DFT results

Task: estimate the r2SCAN+rVV10 result for hexagonal ordered Sr0.5Ca0.5P (No. 189).
Answer: vibrational free energy at 50 K 36 meV/atom, vibrational free energy at 100 K 33 meV/atom, vibrational free energy at 200 K 17 meV/atom, vibrational free energy at 298 K -10 meV/atom, vibrational free energy at 600 K -133 meV/atom and vibrational free energy at 1000 K -356 meV/atom

Task: estimate the DFT (r2SCAN) result for monoclinic VSr2N3 (No. 15).
Answer: vibrational free energy at 50 K 62 meV/atom, vibrational free energy at 100 K 60 meV/atom, vibrational free energy at 200 K 48 meV/atom, vibrational free energy at 298 K 28 meV/atom, vibrational free energy at 600 K -70 meV/atom and vibrational free energy at 1000 K -255 meV/atom

Q: What does DFT (r2SCAN) give for orthorhombic Cu3GeO4 (No. 31)?
A: The vibrational free energy at 50 K is 55 meV/atom, the vibrational free energy at 100 K is 52 meV/atom, the vibrational free energy at 200 K is 39 meV/atom, the vibrational free energy at 298 K is 16 meV/atom, the vibrational free energy at 600 K is -90 meV/atom and the vibrational free energy at 1000 K is -288 meV/atom.

Task: estimate the DFT (r2SCAN) result for hexagonal CdO (No. 194).
Answer: vibrational free energy at 50 K 45 meV/atom, vibrational free energy at 100 K 42 meV/atom, vibrational free energy at 200 K 26 meV/atom, vibrational free energy at 298 K 2 meV/atom, vibrational free energy at 600 K -114 meV/atom and vibrational free energy at 1000 K -324 meV/atom

Task: estimate the r2SCAN+U result for monoclinic Cr2ZnO6 (No. 12).
Answer: vibrational free energy at 50 K 74 meV/atom, vibrational free energy at 100 K 73 meV/atom, vibrational free energy at 200 K 63 meV/atom, vibrational free energy at 298 K 47 meV/atom, vibrational free energy at 600 K -38 meV/atom and vibrational free energy at 1000 K -205 meV/atom

Q: What does r2SCAN+rVV10 give for orthorhombic SiP2 (No. 62)?
A: The vibrational free energy at 50 K is 58 meV/atom, the vibrational free energy at 100 K is 57 meV/atom, the vibrational free energy at 200 K is 47 meV/atom, the vibrational free energy at 298 K is 29 meV/atom, the vibrational free energy at 600 K is -63 meV/atom and the vibrational free energy at 1000 K is -241 meV/atom.

Task: estimate the r2SCAN+rVV10 result for monoclinic BeZnTe2 (No. 8).
Answer: vibrational free energy at 50 K 36 meV/atom, vibrational free energy at 100 K 32 meV/atom, vibrational free energy at 200 K 12 meV/atom, vibrational free energy at 298 K -18 meV/atom, vibrational free energy at 600 K -152 meV/atom and vibrational free energy at 1000 K -387 meV/atom

Task: estimate the DFT (r2SCAN) result for triclinic BaBiO5As (No. 2).
Answer: vibrational free energy at 50 K 60 meV/atom, vibrational free energy at 100 K 56 meV/atom, vibrational free energy at 200 K 42 meV/atom, vibrational free energy at 298 K 20 meV/atom, vibrational free energy at 600 K -86 meV/atom and vibrational free energy at 1000 K -282 meV/atom

Q: What does DFT (r2SCAN) give for Sr3AgSbO6 (R-3c)?
A: The vibrational free energy at 50 K is 51 meV/atom, the vibrational free energy at 100 K is 48 meV/atom, the vibrational free energy at 200 K is 34 meV/atom, the vibrational free energy at 298 K is 11 meV/atom, the vibrational free energy at 600 K is -97 meV/atom and the vibrational free energy at 1000 K is -297 meV/atom.

Task: estimate the DFT (r2SCAN) result for cubic Pt4Mg8B (No. 227).
Answer: vibrational free energy at 50 K 37 meV/atom, vibrational free energy at 100 K 34 meV/atom, vibrational free energy at 200 K 16 meV/atom, vibrational free energy at 298 K -12 meV/atom, vibrational free energy at 600 K -139 meV/atom and vibrational free energy at 1000 K -365 meV/atom

Q: What does DFT (r2SCAN) give for tetragonal BeAg2SiSe4 (No. 82)?
A: The vibrational free energy at 50 K is 35 meV/atom, the vibrational free energy at 100 K is 29 meV/atom, the vibrational free energy at 200 K is 7 meV/atom, the vibrational free energy at 298 K is -25 meV/atom, the vibrational free energy at 600 K is -166 meV/atom and the vibrational free energy at 1000 K is -410 meV/atom.

Task: estimate the DFT (r2SCAN) result for orthorhombic GaAgSeS (No. 24).
Answer: vibrational free energy at 50 K 29 meV/atom, vibrational free energy at 100 K 23 meV/atom, vibrational free energy at 200 K 0.0 meV/atom, vibrational free energy at 298 K -34 meV/atom, vibrational free energy at 600 K -182 meV/atom and vibrational free energy at 1000 K -437 meV/atom

Task: estimate the DFT (r2SCAN) result for Y2HfS5 (Pnma).
Answer: vibrational free energy at 50 K 38 meV/atom, vibrational free energy at 100 K 35 meV/atom, vibrational free energy at 200 K 20 meV/atom, vibrational free energy at 298 K -5 meV/atom, vibrational free energy at 600 K -124 meV/atom and vibrational free energy at 1000 K -340 meV/atom

Task: estimate the DFT (r2SCAN) result for monoclinic CdRb2P2O7 (No. 14).
Answer: vibrational free energy at 50 K 77 meV/atom, vibrational free energy at 100 K 73 meV/atom, vibrational free energy at 200 K 59 meV/atom, vibrational free energy at 298 K 37 meV/atom, vibrational free energy at 600 K -62 meV/atom and vibrational free energy at 1000 K -247 meV/atom

Task: estimate the DFT (r2SCAN) result for triclinic V3CuO8 (No. 2).
Answer: vibrational free energy at 50 K 73 meV/atom, vibrational free energy at 100 K 72 meV/atom, vibrational free energy at 200 K 64 meV/atom, vibrational free energy at 298 K 48 meV/atom, vibrational free energy at 600 K -34 meV/atom and vibrational free energy at 1000 K -197 meV/atom

Task: estimate the r2SCAN+rVV10 result for monoclinic UMg2Na3Te6 (No. 12).
Answer: vibrational free energy at 50 K 20 meV/atom, vibrational free energy at 100 K 14 meV/atom, vibrational free energy at 200 K -14 meV/atom, vibrational free energy at 298 K -53 meV/atom, vibrational free energy at 600 K -216 meV/atom and vibrational free energy at 1000 K -493 meV/atom

Q: What does r2SCAN+rVV10 give for tetragonal CdAs2 (No. 92)?
A: The vibrational free energy at 50 K is 27 meV/atom, the vibrational free energy at 100 K is 21 meV/atom, the vibrational free energy at 200 K is -3 meV/atom, the vibrational free energy at 298 K is -38 meV/atom, the vibrational free energy at 600 K is -187 meV/atom and the vibrational free energy at 1000 K is -446 meV/atom.

Q: What does r2SCAN+rVV10 give for orthorhombic CdLiK2Cl5 (No. 36)?
A: The vibrational free energy at 50 K is 28 meV/atom, the vibrational free energy at 100 K is 23 meV/atom, the vibrational free energy at 200 K is 1 meV/atom, the vibrational free energy at 298 K is -33 meV/atom, the vibrational free energy at 600 K is -178 meV/atom and the vibrational free energy at 1000 K is -430 meV/atom.

Q: What does r2SCAN+rVV10 give for orthorhombic MgBa2As2 (No. 36)?
A: The vibrational free energy at 50 K is 23 meV/atom, the vibrational free energy at 100 K is 17 meV/atom, the vibrational free energy at 200 K is -8 meV/atom, the vibrational free energy at 298 K is -44 meV/atom, the vibrational free energy at 600 K is -200 meV/atom and the vibrational free energy at 1000 K is -466 meV/atom.

Task: estimate the r2SCAN+rVV10 result for orthorhombic Ba6TeS4 (No. 63).
Answer: vibrational free energy at 50 K 21 meV/atom, vibrational free energy at 100 K 14 meV/atom, vibrational free energy at 200 K -13 meV/atom, vibrational free energy at 298 K -52 meV/atom, vibrational free energy at 600 K -215 meV/atom and vibrational free energy at 1000 K -491 meV/atom

Q: What does DFT (r2SCAN) give for orthorhombic Al3Pt5 (No. 55)?
A: The vibrational free energy at 50 K is 31 meV/atom, the vibrational free energy at 100 K is 26 meV/atom, the vibrational free energy at 200 K is 5 meV/atom, the vibrational free energy at 298 K is -26 meV/atom, the vibrational free energy at 600 K is -166 meV/atom and the vibrational free energy at 1000 K is -410 meV/atom.

Q: What does r2SCAN+rVV10 give for rhombohedral BeK2Rb2As2 (No. 166)?
A: The vibrational free energy at 50 K is 25 meV/atom, the vibrational free energy at 100 K is 17 meV/atom, the vibrational free energy at 200 K is -12 meV/atom, the vibrational free energy at 298 K is -52 meV/atom, the vibrational free energy at 600 K is -219 meV/atom and the vibrational free energy at 1000 K is -499 meV/atom.

Task: estimate the r2SCAN+U result for kanonaite (AlMnSiO5).
Answer: vibrational free energy at 50 K 91 meV/atom, vibrational free energy at 100 K 90 meV/atom, vibrational free energy at 200 K 85 meV/atom, vibrational free energy at 298 K 75 meV/atom, vibrational free energy at 600 K 10 meV/atom and vibrational free energy at 1000 K -127 meV/atom

Q: What does r2SCAN+rVV10 give for monoclinic AlCs6Sb3 (No. 11)?
A: The vibrational free energy at 50 K is 12 meV/atom, the vibrational free energy at 100 K is 0.0 meV/atom, the vibrational free energy at 200 K is -39 meV/atom, the vibrational free energy at 298 K is -89 meV/atom, the vibrational free energy at 600 K is -290 meV/atom and the vibrational free energy at 1000 K is -615 meV/atom.